Ga4 Pd7 Y3 [C2/m] by r2SCAN meta-GGA -> elastic constant (C44) 62.8 GPa, elastic constant (C55) 41.4 GPa, elastic constant (C66) 54.3 GPa, elastic constant (C15) -10.9 GPa, elastic constant (C25) 1.4 GPa, elastic constant (C35) 10.8 GPa
Br2 F1 Y1 [P63/mmc] by HSE06 hybrid DFT -> theoretical least direct gap 4.95 eV, theoretical band gap with spin-orbit coupling 4.81 eV, theoretical least direct gap with spin-orbit coupling 4.81 eV
C5H11NO2 [Pnma] by r²SCAN+rVV10 shifted to the HSE06 gap -> refractive index at 589 nm (along a) 1.64, refractive index at 589 nm (along b) 1.55, refractive index at 589 nm (along c) 1.62
MnNi3 [I4/mmm], neutral Mn-on-Ni antisite (site 2 of 2), 32-atom cell, Mn-rich by PET-OMat-S (machine-learned potential) (remark: not the ground state) -> formation energy 0.26 eV